Task: estimate the HSE06 result for NiPbF6 in R-3.
Answer: volume of the conventional unit cell (hexagonal axes) 346.8 Å³ and number of atoms in the cell 24

Q: What does r2SCAN+U give for double perovskite La2FeCrO6 in R-3?
A: The cell volume (hexagonal axes, 30 atoms) is 359.1 Å³.